Q: What does r²SCAN+rVV10 give for C16H12ClFO2S [#2]?
A: The energy above hull is 245 meV/atom, the cohesive energy is 5.09 eV/atom and the density is 1.60 g/cm³.

Task: estimate the r²SCAN+rVV10 result for C5H10Cl4N3O2P3 [#2].
Answer: energy above hull 175 meV/atom, cohesive energy 4.15 eV/atom and density 1.82 g/cm³

Task: estimate the r²SCAN+rVV10 result for GaTeSe2 [#1].
Answer: energy above hull 104 meV/atom, cohesive energy 3.08 eV/atom, density 5.15 g/cm³ and formation energy with spin-orbit coupling -0.339 eV/atom

Task: estimate the DFT (r2SCAN) result for NaTlPdF6 [P42nm].
Answer: energy above hull 19 meV/atom, cohesive energy 3.43 eV/atom, density 5.61 g/cm³ and formation energy with spin-orbit coupling -2.022 eV/atom

Task: estimate the r²SCAN+rVV10 result for Tl2ZnSiSe4 [I-42m].
Answer: energy above hull 6 meV/atom, cohesive energy 3.36 eV/atom, density 6.67 g/cm³ and formation energy with spin-orbit coupling -0.575 eV/atom

Q: What does r²SCAN+U give for KBaFeF6 [#149]?
A: The energy above hull is 70 meV/atom and the density is 3.54 g/cm³.

Task: estimate the DFT (r2SCAN) result for Mg2(BO3)F [#62].
Answer: energy above hull 4 meV/atom, cohesive energy 5.82 eV/atom and density 3.09 g/cm³

Q: What does DFT (r2SCAN) give for Ca2Hf3O8 [#12]?
A: The energy above hull is 62 meV/atom, the cohesive energy is 7.16 eV/atom, the density is 6.75 g/cm³ and the formation energy with spin-orbit coupling is -3.624 eV/atom.

Q: What does r²SCAN+U+rVV10 give for Sr2CuO2Br2 [#139]?
A: The energy above hull is 0.0 meV/atom and the density is 5.27 g/cm³.

Q: What does r²SCAN+rVV10 give for PdSeBr3 [C2/c]?
A: The energy above hull is 59 meV/atom, the cohesive energy is 2.57 eV/atom and the density is 4.51 g/cm³.

Task: estimate the DFT (r2SCAN) result for Ca3Sc2Si3O12 [#230].
Answer: energy above hull 0.0 meV/atom, cohesive energy 6.58 eV/atom and density 3.52 g/cm³

Task: estimate the r²SCAN+rVV10 result for Cs2BeTe2 [#72].
Answer: energy above hull 0.0 meV/atom, cohesive energy 3.09 eV/atom, density 4.50 g/cm³ and formation energy with spin-orbit coupling -0.995 eV/atom

Task: estimate the r²SCAN+U result for TlMo3O8 [C2/m].
Answer: energy above hull 12 meV/atom, density 4.69 g/cm³ and formation energy with spin-orbit coupling -1.857 eV/atom

Task: estimate the r²SCAN+rVV10 result for Ba2Sr2Bi2Se [I4/mmm].
Answer: energy above hull 89 meV/atom, cohesive energy 3.72 eV/atom, density 5.38 g/cm³ and formation energy with spin-orbit coupling -1.403 eV/atom

Task: estimate the DFT (r2SCAN) result for Sr3CaTa2O9 [#14].
Answer: energy above hull 0.0 meV/atom, cohesive energy 6.60 eV/atom, density 6.52 g/cm³ and formation energy with spin-orbit coupling -3.336 eV/atom

Q: What does DFT (r2SCAN) give for EuZr(BO3)2 [#148]?
A: The energy above hull is 0.0 meV/atom, the cohesive energy is 6.87 eV/atom and the density is 4.92 g/cm³.

Task: estimate the r²SCAN+rVV10 result for Au2(Se6)(AsF6)2 [#2].
Answer: energy above hull 0.0 meV/atom, cohesive energy 3.35 eV/atom, density 5.57 g/cm³ and formation energy with spin-orbit coupling -1.497 eV/atom

Task: estimate the r²SCAN+rVV10 result for PbSbSe2F [#129].
Answer: energy above hull 6 meV/atom, cohesive energy 3.49 eV/atom, density 7.08 g/cm³ and formation energy with spin-orbit coupling -0.984 eV/atom

Task: estimate the DFT (r2SCAN) result for SmAsO4 [#88] (remark: 4f levels left out).
Answer: energy above hull 0.0 meV/atom and density 6.52 g/cm³

Q: What does DFT (r2SCAN) give for Li3PmBi2S6 [C2/m] (remark: 4f levels left out)?
A: The energy above hull is 0.0 meV/atom, the density is 4.95 g/cm³ and the formation energy with spin-orbit coupling is -1.204 eV/atom.

Task: estimate the DFT (r2SCAN) result for LiCa2AuN2 [P42/mnm].
Answer: energy above hull 0.0 meV/atom, cohesive energy 3.88 eV/atom, density 5.35 g/cm³ and formation energy with spin-orbit coupling -0.765 eV/atom

Task: estimate the DFT (r2SCAN) result for AgSb3S5 [C2/m].
Answer: energy above hull 35 meV/atom, cohesive energy 3.06 eV/atom, density 4.94 g/cm³ and formation energy with spin-orbit coupling -0.241 eV/atom

Task: estimate the DFT (r2SCAN) result for K2Ni3S4 [#70].
Answer: energy above hull 0.0 meV/atom, cohesive energy 3.92 eV/atom and density 3.38 g/cm³

Task: estimate the r²SCAN+rVV10 result for SbXeF7 [#14].
Answer: energy above hull 0.0 meV/atom, cohesive energy 2.89 eV/atom, density 4.24 g/cm³ and formation energy with spin-orbit coupling -1.898 eV/atom